## monoclinic N4ScTi5 (space group C2/m)
r2SCAN+DMFT at 600 K with no U on the anions results
optical spectral weight ratio SW_DMFT/SW_band (0.5 eV cutoff): 97 %
DMFT luminous transmittance of a 10 nm thick film: 30.1 %
DMFT-calculated solar-weighted absorptance of the optically smooth metal: 46 %
α_DMFT(λ = 633 nm): 59.7 per μm
reflectivity at 633 nm (DMFT): 52 %
calculated paramagnetic-state gap in the dynamical mean-field theory calculation of optical properties: 0.0 eV